* Au₃Ca₃Mg (#63): r²SCAN intraband plasma frequency 3.94 eV, r.m.s. Fermi speed 5.18 ×10⁵ m/s, bulk resistivity × electron mean free path 18.6 ×10⁻¹⁶ Ω m², minimum plasma frequency 2.95 eV, maximum plasma energy ħω_p 4.71 eV, best-axis ρλ 14.8 ×10⁻¹⁶ Ω m²
* Ni₄Sn (#74): r²SCAN intraband plasma frequency 3.97 eV, r.m.s. Fermi speed 2.86 ×10⁵ m/s, bulk resistivity × electron mean free path 11.2 ×10⁻¹⁶ Ω m², minimum plasma frequency 3.74 eV, maximum plasma energy ħω_p 4.26 eV, best-axis ρλ 9.19 ×10⁻¹⁶ Ω m²
* Al₉Pd₃Y (#155): r²SCAN intraband plasma frequency 3.46 eV, r.m.s. Fermi speed 7.20 ×10⁵ m/s, bulk resistivity × electron mean free path 30.6 ×10⁻¹⁶ Ω m², minimum plasma frequency 3.26 eV, maximum plasma energy ħω_p 3.55 eV, best-axis ρλ 29.2 ×10⁻¹⁶ Ω m²
* Sr3MgIn2 (P4/mmm): r²SCAN intraband plasma frequency 4.62 eV, r.m.s. Fermi speed 6.72 ×10⁵ m/s, bulk resistivity × electron mean free path 16.4 ×10⁻¹⁶ Ω m², minimum plasma frequency 4.37 eV, maximum plasma energy ħω_p 4.74 eV, best-axis ρλ 15.7 ×10⁻¹⁶ Ω m²